Simulation summary

formula  symmetry  method  result
MgPuO4  P2_1/c, monoclinic  r2SCAN meta-GGA  sizes of spin moments (with spin-orbit coupling, Pu) 1.75 μB; net spin moment (with spin-orbit coupling) 1.88 μB per formula unit
CuNiTeO6  P4_2nm, tetragonal  r2SCAN+U  sizes of spin moments (with spin-orbit coupling, Cu) 0.93 μB; sizes of spin moments (with spin-orbit coupling, Ni) 1.14 μB
Ac3Mn2PuN6  C2/m, monoclinic  r2SCAN meta-GGA  sizes of spin moments (with spin-orbit coupling, Mn) 1.99 μB; sizes of spin moments (with spin-orbit coupling, Pu) 3.42 μB
Ba3Fe2SnO9  P-3m1, trigonal  r2SCAN+U  sizes of spin moments (with spin-orbit coupling, Fe) 3.61 μB; net spin moment (with spin-orbit coupling) 8.15 μB per formula unit
Ni4Pt5  I4/mmm, tetragonal  r2SCAN meta-GGA  sizes of spin moments (with spin-orbit coupling, Ni) 1.01 μB; sizes of spin moments (with spin-orbit coupling, Pt) 0.20 μB; net spin moment (with spin-orbit coupling) 4.71 μB per formula unit
AlNpO3  R-3c, rhombohedral  r2SCAN meta-GGA  sizes of spin moments (with spin-orbit coupling, Np) 3.42 μB
FePuF6  P-1  r2SCAN+U  sizes of spin moments (with spin-orbit coupling, Fe) 3.66 μB; sizes of spin moments (with spin-orbit coupling, Pu) 3.59 μB; net spin moment (with spin-orbit coupling) 0.15 μB per formula unit
PdTeO4  P21/c  r2SCAN meta-GGA  sizes of spin moments (with spin-orbit coupling, Pd) 1.17 μB
SrIrO4  C2/c, monoclinic  r2SCAN meta-GGA  sizes of spin moments (with spin-orbit coupling, Ir) 0.85 μB
NaSr2OsO6  P-1, triclinic  r2SCAN meta-GGA  sizes of spin moments (with spin-orbit coupling, Os) 0.41 μB; net spin moment (with spin-orbit coupling) 0.94 μB per formula unit
Hf2Cr4Si5  Ibam, orthorhombic  r2SCAN meta-GGA  sizes of spin moments (with spin-orbit coupling, Cr) 1.61 μB
Tl2InCrBr6  P2_1/c, monoclinic  r2SCAN+U+rVV10  sizes of spin moments (with spin-orbit coupling, Cr) 3.07 μB
Na3Hg2F8  C2/m  r2SCAN meta-GGA  sizes of spin moments (with spin-orbit coupling, Hg) 0.16 μB; net spin moment (with spin-orbit coupling) 0.96 μB per formula unit
CrPTeS3  C2/m, monoclinic  r2SCAN+rVV10  sizes of spin moments (with spin-orbit coupling, Cr) 2.73 μB
AgHf2TeO8  Cmmm, orthorhombic  r2SCAN meta-GGA  sizes of spin moments (with spin-orbit coupling, Ag) 0.44 μB
Th9PuO20  P-1, triclinic  r2SCAN+U  sizes of spin moments (with spin-orbit coupling, Pu) 3.51 μB; net spin moment (with spin-orbit coupling) 3.85 μB per formula unit